Computed values

## IrBi2 in P2_1/c
r²SCAN+rVV10 results
unit cell volume (12 atoms): 296.3 Å³
volume per atom: 24.69 Å³

## BaPbAs in P4/nmm
DFT-r2SCAN results
volume of the unit cell (Z = 2): 213.6 Å³

## NbTeF2 in P4/mmm
SCAN results
cell volume: 91.08 Å³
number of atoms in the cell: 4

## Zr4Ta3TiGe4 in I-42m
DFT-r2SCAN results
cell volume (Z = 2): 444.0 Å³

## Cd3S2Se in P-4m2
Stillinger-Weber (force field) results
conventional cell volume: 309.1 Å³
number of atoms in the cell: 12
volume per atom: 25.76 Å³

## NbVMo2B4 in Amm2
DFT-PBEsol results
unit cell volume (Z = 2): 161.8 Å³

## SnMoSe4 in P-3m1
rev-vdW-DF2 results
cell volume V: 138.6 Å³
number of atoms in the cell: 6
volume per atom: 23.10 Å³

## Lu2O2Se in P-3m1
PET-MAD-S 1.6 (machine-learned potential) results
unit cell volume: 80.84 Å³
number of atoms in the cell: 5

## SrBi2O4 in C2/m
r²SCAN+D3(BJ) results
cell volume: 500.4 Å³
number of atoms in the cell: 28

## Na2CrCl4 in P2_1/c
r²SCAN+U results
unit cell volume: 315.6 Å³
number of atoms in the cell: 14
volume per atom: 22.54 Å³

## MgCd4S5 in I-4
r²SCAN+rVV10 results
unit cell volume: 488.8 Å³
number of formula units Z: 2
volume per atom: 24.44 Å³

## AuCu5 in P-62m
HISS results
unit cell volume: 78.12 Å³
number of formula units Z: 1